Simulation summary

1. AuInO2 (space group R-3m), on the lattice of AgInO2: GGA-PBEsol (remark: doubtful) ⟨d⟩ from the Au site to its 2 NNs 2.053 angstrom